Simulation summary

r²SCAN run on SrLaPd2P2 in P-3m1 finished: plasma frequency = 3.69 eV, rms Fermi velocity = 7.08 ×10⁵ m/s, resistivity times mean free path = 26.2 ×10⁻¹⁶ Ω m², lowest plasma frequency = 0.57 eV, highest plasma frequency = 4.50 eV, resistivity times mean free path along best axis = 17.6 ×10⁻¹⁶ Ω m²